First-principles data

NaCd2SbTe (space group P-3m1), temperature: 600 by self-consistent phonons (a learned potential corrected by r2SCAN, on DFT's structure as the potential relaxed it when warm) => SCPH stabilisation temperature with a machine-learned force field corrected to the r2SCAN level 0.0 K